C₁₆H₃₈Br₂N₂O₂ in No. 2; r²SCAN+rVV10; electrons per atom (filled shells, C 2p) 3.0; band centre from the valence band top (filled shells, C 2p) -4.53 eV; electrons per atom (filled shells, H 1s) 0.7; band centre from the valence band top (filled shells, H 1s) -4.90 eV; electrons per atom (filled shells, O 2p) 5.0; band centre from the valence band top (filled shells, O 2p) -3.29 eV
Y3Al4Ge2 in C2/m; r2SCAN meta-GGA; electrons per atom (filled shells, Y 4d) 2.2; band centre from the Fermi level (filled shells, Y 4d) -2.13 eV; electrons per atom (filled shells, Al 3p) 2.3; band centre from the Fermi level (filled shells, Al 3p) -3.15 eV; electrons per atom (filled shells, Ge 4s) 1.2; band centre from the Fermi level (filled shells, Ge 4s) -9.70 eV
Ba₂RhZn₃Ge₄ in No. 115; r2SCAN meta-GGA; electrons per atom (filled shells, Ba 5p) 6.0; band centre from the Fermi level (filled shells, Ba 5p) -13.44 eV; electrons per atom (filled shells, Rh 4d) 8.5; band centre from the Fermi level (filled shells, Rh 4d) -2.18 eV; electrons per atom (filled shells, Zn 3d) 10; band centre from the Fermi level (filled shells, Zn 3d) -7.57 eV
RuV₄S₈ in No. 194; r2SCAN meta-GGA; electrons per atom (filled shells, Ru 4d) 6.9; band centre from the Fermi level (filled shells, Ru 4d) -2.93 eV; electrons per atom (filled shells, V 3d) 3.9; band centre from the Fermi level (filled shells, V 3d) -2.53 eV; electrons per atom (filled shells, S 3p) 4.4; band centre from the Fermi level (filled shells, S 3p) -4.12 eV
Sb₃SeBr₄Cl₃ in No. 156; r²SCAN+rVV10; electrons per atom (filled shells, Sb 5s) 2.0; band centre from the valence band top (filled shells, Sb 5s) -7.63 eV; electrons per atom (filled shells, Sb 5p) 2.1; electrons per atom (filled shells, Se 4p) 4.4; band centre from the valence band top (filled shells, Se 4p) -2.19 eV; electrons per atom (filled shells, Br 4p) 5.3
AgZn₃Al₄ in No. 12; r2SCAN meta-GGA; electrons per atom (filled shells, Ag 4d) 9.8; band centre from the Fermi level (filled shells, Ag 4d) -5.68 eV; electrons per atom (filled shells, Zn 3d) 10; band centre from the Fermi level (filled shells, Zn 3d) -7.98 eV; electrons per atom (filled shells, Al 3p) 2.5; band centre from the Fermi level (filled shells, Al 3p) -4.49 eV
Sr₃SbBO₃ in No. 194; r2SCAN meta-GGA; electrons per atom (filled shells, Sb 5s) 1.8; band centre from the valence band top (filled shells, Sb 5s) -7.42 eV; electrons per atom (filled shells, Sb 5p) 5.0; band centre from the valence band top (filled shells, Sb 5p) -0.49 eV; electrons per atom (filled shells, B 2p) 1.0; band centre from the valence band top (filled shells, B 2p) -5.67 eV
La₅Pt₂Al₃ in No. 63; r2SCAN meta-GGA; electrons per atom (filled shells, La 5d) 2.2; band centre from the Fermi level (filled shells, La 5d) -1.66 eV; electrons per atom (filled shells, La 4f) 0.1; band centre from the Fermi level (filled shells, La 4f) -1.41 eV; electrons per atom (filled shells, Pt 5d) 8.9; band centre from the Fermi level (filled shells, Pt 5d) -3.78 eV